{"formula": "Li2CdF6", "sg": "Fm-3m", "xc": "HSE06 hybrid DFT", "volume of the conventional unit cell (36 atoms) [Å³]": 483.6, "volume per atom [Å³]": 13.43}
{"formula": "Nb₆Cr₅Fe", "sg": "Immm", "xc": "r2SCAN meta-GGA", "cell volume V (Z = 2) [Å³]": 354.2}
{"formula": "In₂GaP₃", "sg": "Imm2", "xc": "r2SCAN meta-GGA", "unit cell volume [Å³]": 285.6, "number of atoms in the cell": 12, "volume per atom [Å³]": 23.80}
{"formula": "ScAg₂GaS₄", "sg": "I4̄", "xc": "MACE-MPA-0 (machine-learned potential)", "volume of the unit cell (16 atoms) [Å³]": 376.1}
{"formula": "SrZrP₂O₈", "sg": "P3̄", "xc": "SevenNet-l3i5 (machine-learned potential)", "cell volume V [Å³]": 175.8, "number of atoms in the cell": 12}
{"formula": "NaAlSe2", "sg": "I4/mcm", "xc": "r²SCAN+rVV10", "unit cell volume (Z = 4) [Å³]": 361.6}
{"formula": "CdGa₂TeO₆", "sg": "C2/c", "xc": "r2SCAN meta-GGA", "unit cell volume (40 atoms) [Å³]": 524.8}
{"formula": "Sc₄Pd₂CuGa", "sg": "R3̄m", "xc": "r2SCAN meta-GGA", "volume of the unit cell (hexagonal axes, 24 atoms) [Å³]": 430.1}
{"formula": "ordered In₀.₅Ga₀.₅Se", "sg": "P6̄m2", "xc": "optB86b-vdW", "cell volume (8 atoms) [Å³]": 218.6}
{"formula": "Sc₆MgNi₂", "sg": "Immm", "xc": "r2SCAN meta-GGA", "unit-cell volume (36 atoms) [Å³]": 744.1}
{"formula": "Eu2SiN3", "sg": "Cmce", "xc": "r²SCAN+rVV10", "cell volume (48 atoms) [Å³]": 661.9}
{"formula": "InGaO3", "sg": "Cmc21", "xc": "r²SCAN+D3(BJ)", "unit-cell volume (Z = 4) [Å³]": 246.4}